Calculated properties

PBE+D3(BJ) run on SnBaNa2O4 (P-1) finished: unit-cell volume (Z = 1) = 124.5 Å³
PBE+U run on Cr3BTeO9 (P63) finished: conventional cell volume = 289.5 Å³, number of formula units Z = 2
PBEsol run on AuGdOS (Cmme) finished: cell volume V (Z = 4) = 278.1 Å³, volume per atom = 17.38 Å³
HSE06 run on chalcopyrite magnesium silicon arsenide (I-42d) finished: volume of the conventional unit cell = 373.2 Å³, number of atoms in the cell = 16
r2SCANh run on GeWO4 (P213) finished: unit cell volume (Z = 4) = 387.4 Å³, volume per atom = 16.14 Å³
PBEsol run on Al8Ni2PtIrW4 (Fmm2) finished: cell volume V = 905.2 Å³, number of atoms in the cell = 64
HSEsol run on Cu3Cs3Sb2 (R-3m) finished: unit cell volume (hexagonal axes) = 812.4 Å³, number of formula units Z = 3
r2SCAN run on Ga4CuLa (Cmcm) finished: unit cell volume (24 atoms) = 451.2 Å³
PBEsol run on Fe4C3O (R-3m) finished: unit cell volume (hexagonal axes, 24 atoms) = 192.5 Å³
LDA run on NbSiAs (P4/nmm) finished: cell volume V = 93.86 Å³, number of formula units Z = 2, volume per atom = 15.64 Å³
LDA run on GaInSe2 (P3m1) finished: unit cell volume = 206.8 Å³, number of formula units Z = 2
PBE+D3(BJ) run on 1T-tin diselenide finished: volume of the unit cell = 76.40 Å³, number of atoms in the cell = 3
r2SCAN+rVV10 run on MgTlBi (P-62m) finished: unit cell volume (Z = 3) = 263.2 Å³, volume per atom = 29.24 Å³
r2SCAN run on V6ZrHfGe4 (Amm2) finished: volume of the conventional unit cell = 368.7 Å³, number of formula units Z = 2
PET-MAD-S 1.6 (machine-learned potential) run on MoWGeSi3 (P4mm) finished: unit cell volume = 82.36 Å³, number of formula units Z = 1
r2SCAN+rVV10 run on CrCsBr2Cl (C2221) finished: unit cell volume (Z = 8) = 1172 Å³